DFT results

francisite-type BiBrCu3O8Se2
functional: r2SCAN+rVV10
shear modulus: 27.7 GPa
E-modulus: 73.4 GPa
Poisson ratio: 0.32
density: 5.77 g/cm3
bulk modulus under hydrostatic loading: 67.4 GPa
universal anisotropy: 0.24

CoNi7 (P-6m2)
functional: r²SCAN
shear modulus: 79.9 GPa
E-modulus: 214 GPa
Poisson ratio: 0.34
density: 9.24 g/cm3
bulk modulus under hydrostatic loading: 219 GPa
universal anisotropy: 0.37

AlCo2Si (Fm-3m)
functional: r²SCAN
shear modulus: 123 GPa
E-modulus: 310 GPa
Poisson ratio: 0.27
density: 6.65 g/cm3
bulk modulus under hydrostatic loading: 222 GPa
universal anisotropy: 0.22

Ir2Si2TaV (P-4m2)
functional: r²SCAN
shear modulus: 91 GPa
E-modulus: 240 GPa

Ba3Ga2Sb4 (C2/m)
functional: r2SCAN+rVV10
shear modulus: 16.9 GPa
E-modulus: 43.8 GPa
Poisson ratio: 0.29
density: 5.58 g/cm3
bulk modulus under hydrostatic loading: 35.1 GPa
universal anisotropy: 0.57

SrMg3Cu8 (R3m)
functional: r²SCAN
shear modulus: 33.8 GPa
E-modulus: 89.3 GPa
Poisson ratio: 0.32
density: 6.05 g/cm3
bulk modulus under hydrostatic loading: 83.4 GPa
universal anisotropy: 0.20

Ag2GaMgSe4 (I-4)
functional: r2SCAN+rVV10
shear modulus: 9.6 GPa
E-modulus: 27.3 GPa
Poisson ratio: 0.42
density: 5.15 g/cm3
bulk modulus under hydrostatic loading: 55.7 GPa
universal anisotropy: 1.7

HfO7Sr2Ta3 (I4mm)
functional: r²SCAN
shear modulus: 98 GPa
E-modulus: 248 GPa

As2O8Pb3 (P2_1/c)
functional: r²SCAN
shear modulus: 25.1 GPa
E-modulus: 64.2 GPa
Poisson ratio: 0.28
density: 7.46 g/cm3
bulk modulus under hydrostatic loading: 45.8 GPa
universal anisotropy: 0.87
measured: density 7.8 g/cm³

BRh2Zn (Cmcm)
functional: r²SCAN
shear modulus: 91 GPa
E-modulus: 241 GPa

HfSi2Ti2 (P4/mbm)
functional: r²SCAN
shear modulus: 106 GPa
E-modulus: 257 GPa
Poisson ratio: 0.21
density: 6.85 g/cm3
bulk modulus under hydrostatic loading: 146 GPa
universal anisotropy: 0.30

GaMg2Sc (P4/mmm)
functional: r²SCAN
shear modulus: 32.7 GPa
E-modulus: 83.0 GPa
Poisson ratio: 0.27
density: 3.41 g/cm3
bulk modulus under hydrostatic loading: 59.5 GPa
universal anisotropy: 5.8

Cu3KLuNi3O28P8 (P2)
functional: r2SCAN+U
shear modulus: 50 GPa
E-modulus: 130 GPa

FeMgO3 (R-3)
functional: r2SCAN+U
shear modulus: 86.2 GPa
E-modulus: 220 GPa
Poisson ratio: 0.28
density: 4.26 g/cm3
bulk modulus under hydrostatic loading: 164 GPa
universal anisotropy: 0.14

Na2Cd(SeO4)2·2H2O (P2_1/c)
functional: r²SCAN
shear modulus: 18.5 GPa
E-modulus: 48.0 GPa
Poisson ratio: 0.30
density: 3.62 g/cm3
bulk modulus under hydrostatic loading: 38.8 GPa
universal anisotropy: 0.41

InSeY2 (R-3m)
functional: r2SCAN+rVV10
shear modulus: 34.8 GPa
E-modulus: 89.4 GPa
Poisson ratio: 0.28
density: 5.86 g/cm3
bulk modulus under hydrostatic loading: 68.7 GPa
universal anisotropy: 3.6